crystal & symmetry & system & experiment & theory & result \\
\hline
hexagonal IrCu & P-6m2, no. 187 & - & - & DFT (PBE) & E$_{form}$ 0.13 eV atom⁻¹ \\
rhombohedral BaTiO$_3$ & R3m, no. 160 & zirconium substitutional on titanium (Zr$_{Ti}$), under +1% of biaxial strain in the (0001) plane, 1 in 7 & - & DFT (PBEsol) & substitution energy E$_{sub}$ -0.82 eV \\
cubic TiRhSb & F-43m, no. 216 & on the lattice of TiCoSb & - & HSE06 hybrid DFT & computed E$_g$ 1.62 eV \\
CuAu-ordered InGaP2 & P-4m2 & +1% biaxial strain in the (001) plane & - & DFT (PBEsol) & harmonic mean of the directional hole effective masses 0.154 m₀; G$_{Hill}$ 39.69 GPa; VRH-averaged elastic modulus E 100.4 GPa; C11 129.3 GPa; C12 29.52 GPa \\
trigonal Zr$_3$O$_4$S$_2$ & P-3m1, no. 164 & - & - & r2SCAN meta-GGA & computed E$_g$ 2.52 eV \\
orthorhombic Mg$_5$Cu$_3$Sb$_5$ & Imm2, no. 44 & - & - & r2SCAN meta-GGA & average volume per atom 21.7 Å3/atom \\
monoclinic LaCoO$_3$ & Cm, no. 8 & - & LaCoO3 (R-3c): density = 7280 kg/m³, or 7.28 g/cm³ (298 K, theoretical density from lattice constants) & r²SCAN+U & crystallographic density D$_x$ 5.52 g/cm³; energy relative to competing phases 205 meV per atom \\
Pd2Tl6S3 & P31m & - & - & r²SCAN+rVV10 & crystallographic density D$_x$ 9.44 g/cm³; E$_{coh}$ per atom 3.21 eV atom⁻¹; density of states at the Fermi level 0.068 per eV per atom \\
Mn3Fe3GaBi & P-6m2 & - & - & DFT (PBE) & N(E) within ~0.2 eV of E$_F$ 0.874 states/eV per atom; near-E$_F$ spin polarization 13.09 %; largest local magnetic moment (spin contribution) 2.047 μB \\
antiperovskite Mg$_3$AsN & Pm-3m, no. 221 & - & - & r2SCAN meta-GGA & E$_{form}$ -0.89 eV atom⁻¹ \\
tetragonal HfTi$_2$N$_3$ & I4/mmm, no. 139 & - & - & DFT (PBEsol) & E$_{form}$ -1.88 eV atom⁻¹ \\
natrotantite (Na$_2$Ta$_4$O$_{11}$) & - & - & density = 7.706 g/cm³ (natrotantite, calculated from X-ray cell) & r2SCAN meta-GGA & crystallographic density D$_x$ 7.69 g/cm³; energy relative to competing phases -7 meV per atom; E$_{coh}$ per atom 6.83 eV atom⁻¹ \\
hexagonal Na$_3$Cl$_2$Br & P-6m2, no. 187 & - & - & PW91 & harmonic mean of the directional hole effective masses 1.148 m₀; G$_{Hill}$ 8.99 GPa; VRH-averaged elastic modulus E 24.02 GPa; C11 39.18 GPa; C12 18.65 GPa \\
pyrite-type PtBi$_2$ & - & - & density = 13.526 g/cm³ (pyrite, 298 K) & r²SCAN+rVV10 & crystallographic density D$_x$ 13.34 g/cm³; energy relative to competing phases 7 meV per atom; E$_{coh}$ per atom 4.01 eV atom⁻¹; density of states at the Fermi level 0.27 per eV per atom \\
orthorhombic AlOBr & Pmmn, no. 59 & - & - & r2SCAN meta-GGA & average volume per atom 17.0 Å3/atom \\
orthorhombic AgInTeS & I2$_1$2$_1$2$_1$, no. 24 & - & - & r²SCAN+rVV10, averaged at 300 K & average effective mass of holes 0.98 m₀ \\